Calculated properties

## cubic CrCs2F6Na in Fm-3m, cubic
DFT (r2SCAN) results
unit cell volume: 654.1 Å³
number of atoms in the cell: 40
volume per atom: 16.35 Å³

## orthorhombic Cd2SiO4 (cadmium orthosilicate) in Pbam, orthorhombic
MACE-MPA-0 (machine-learned potential) results
unit cell volume (Z = 2): 157.5 Å³

## orthorhombic Mo2O6Sr in Pmma, orthorhombic
DFT (r2SCAN) results
unit cell volume (18 atoms): 274.9 Å³
volume per atom: 15.27 Å³

## In2SnTe2 in R-3m
r²SCAN+rVV10 results
unit cell volume (hexagonal axes): 465.6 Å³
number of formula units Z: 3

## K5H4Cl in R-3m
TPSS results
unit cell volume (hexagonal axes, 30 atoms): 753.2 Å³

## monoclinic AsNb2P in Cm, monoclinic
DFT-PBE results
unit cell volume: 269.3 Å³
number of formula units Z: 4

## Ru5H in C2/m
DFT (r2SCAN) results
unit cell volume: 569.3 Å³
number of formula units Z: 8

## Ba3Hf2ZrO9 in P-3m1
r²SCAN+rVV10 results
volume of the unit cell (Z = 1): 218.2 Å³
volume per atom: 14.55 Å³